- tetragonal Cu8Si (I4/mmm): optB86b-vdW volume of the unit cell 211.9 Å³, number of atoms in the cell 18